First-principles data

r²SCAN predicts that NH4ScAs2O7 (space group P21/c) has a unit cell volume (Z = 4) of 712.2 Å³ and a volume per atom of 11.87 Å³. GGA-PBEsol gives NbMoAl10 (space group R-3) a unit cell volume (hexagonal axes) of 560.4 Å³, a number of atoms in the cell of 36 and a volume per atom of 15.57 Å³. GGA-PBE gives La2CdGa (space group Amm2) a conventional cell volume (8 atoms) of 232.0 Å³. r²SCAN predicts that NbMn3Ni5 (space group R3) has a unit cell volume (hexagonal axes) of 333.2 Å³ and a number of atoms in the cell of 27. GGA-PBEsol gives B2 RuAl (space group Pm-3m) a cell volume V of 26.46 Å³ and a number of formula units Z of 1. r2SCAN+rVV10 predicts that NdAuAs2 (space group Cmme) has a volume of the conventional unit cell (Z = 4) of 357.3 Å³. r²SCAN gives ScNi3Ga2 (space group P63/mmc) a unit cell volume of 160.8 Å³ and a number of formula units Z of 2. r²SCAN gives LiSr2Co2N3 (space group C2/c) a volume of the unit cell (32 atoms) of 472.3 Å³.